r2SCAN meta-GGA gives Na4InNp3S8 [R-3m] a Fermi-level density of states g(EF) in the presence of SOC of 0.23 per eV per atom.
r2SCAN meta-GGA predicts that Hf2FeRh [Fm-3m, #225] has a Fermi-level density of states g(EF) in the presence of SOC of 0.46 per eV per atom and an atomisation energy per atom including spin-orbit effects of 6.01 eV per atom.
r2SCAN meta-GGA predicts that W2IrPt [Pmmm, #47] has a Fermi-level density of states g(EF) in the presence of SOC of 0.55 per eV per atom and an atomisation energy per atom including spin-orbit effects of 6.92 eV per atom.
r2SCAN meta-GGA gives HfOsSi [Ima2, #46] a Fermi-level density of states g(EF) in the presence of SOC of 0.27 per eV per atom and an atomisation energy per atom including spin-orbit effects of 7.06 eV per atom.
r2SCAN meta-GGA predicts that Sc2RhSn [P4/mmm] has a Fermi-level density of states g(EF) in the presence of SOC of 0.51 per eV per atom.
r2SCAN meta-GGA gives CuAu5Bi4 [I4, #79] a Fermi-level density of states g(EF) in the presence of SOC of 0.47 per eV per atom.
r2SCAN meta-GGA predicts that CuIrO4 [Cmmm] has a Fermi-level density of states g(EF) in the presence of SOC of 0.40 per eV per atom and an atomisation energy per atom including spin-orbit effects of 4.37 eV per atom.
r2SCAN+rVV10 gives LaScSb2 [R-3m] a Fermi-level density of states g(EF) in the presence of SOC of 0.14 per eV per atom.
r2SCAN meta-GGA gives Hf6IrIn2 [P-62m] a Fermi-level density of states g(EF) in the presence of SOC of 0.87 per eV per atom.
r2SCAN meta-GGA predicts that CrFe2Pt [P4/mmm, #123] has a Fermi-level density of states g(EF) in the presence of SOC of 0.36 per eV per atom and an atomisation energy per atom including spin-orbit effects of 4.68 eV per atom.
r2SCAN meta-GGA predicts that UCu2Ge2 [I4/mmm, #139] has a Fermi-level density of states g(EF) in the presence of SOC of 0.42 per eV per atom.
r2SCAN meta-GGA gives TaVAl2 [I4/mmm, #139] a Fermi-level density of states g(EF) in the presence of SOC of 0.45 per eV per atom and an atomisation energy per atom including spin-orbit effects of 5.10 eV per atom.
r2SCAN meta-GGA gives K5TeO6 [C2/m, #12] a Fermi-level density of states g(EF) in the presence of SOC of 0.74 per eV per atom.
r2SCAN meta-GGA gives La2PdAu3In4 [P-4m2] a Fermi-level density of states g(EF) in the presence of SOC of 0.56 per eV per atom.
r2SCAN meta-GGA predicts that Ca2ScIrO6 [P21/c, #14] has a Fermi-level density of states g(EF) in the presence of SOC of 0.25 per eV per atom and an atomisation energy per atom including spin-orbit effects of 5.81 eV per atom.
r2SCAN meta-GGA gives ZrAuZn11 [C2/m, #12] a Fermi-level density of states g(EF) in the presence of SOC of 0.21 per eV per atom.
r2SCAN meta-GGA predicts that HfRhAu2 [Pmmn, #59] has a Fermi-level density of states g(EF) in the presence of SOC of 0.49 per eV per atom.
r2SCAN meta-GGA predicts that La4RuIr [C2/c, #15] has a Fermi-level density of states g(EF) in the presence of SOC of 0.81 per eV per atom and an atomisation energy per atom including spin-orbit effects of 5.11 eV per atom.
r2SCAN meta-GGA predicts that Sc2RhSn6 [Cmmm] has a Fermi-level density of states g(EF) in the presence of SOC of 0.48 per eV per atom.
r2SCAN+rVV10 gives Cs2MgU2S6 [C2/m] a Fermi-level density of states g(EF) in the presence of SOC of 0.22 per eV per atom.
r2SCAN meta-GGA predicts that Nb6PdPt [I4/mmm, #139] has a Fermi-level density of states g(EF) in the presence of SOC of 0.98 per eV per atom.
r2SCAN meta-GGA gives Ni2Rh6Pt [C2/m] a Fermi-level density of states g(EF) in the presence of SOC of 1.29 per eV per atom and an atomisation energy per atom including spin-orbit effects of 5.08 eV per atom.
r2SCAN meta-GGA gives La2Ru3Ir [R-3m, #166] a Fermi-level density of states g(EF) in the presence of SOC of 0.96 per eV per atom and an atomisation energy per atom including spin-orbit effects of 5.70 eV per atom.
r2SCAN meta-GGA predicts that HfZrIn [I4mm, #107] has a Fermi-level density of states g(EF) in the presence of SOC of 0.45 per eV per atom.